Task: estimate the AMSET (on r²SCAN's bands) result for beta-NaFeO2-type magnesium tin nitride (light: 520, lifetime: 1, gap: HSE06, bands: semilocal).
Answer: μe in the photovoltaic cell 877.0 cm²/Vs and hole mobility (μh) of the cell's absorber 44.4 cm²/Vs

Task: estimate the AMSET (on r²SCAN's bands) result for K2Na7Sb3 (P-3m1) (light: sun, lifetime: 1, gap: HSE06, bands: semilocal).
Answer: μe in the photovoltaic cell 148.5 cm²/Vs and hole mobility (μh) of the cell's absorber 10.9 cm²/Vs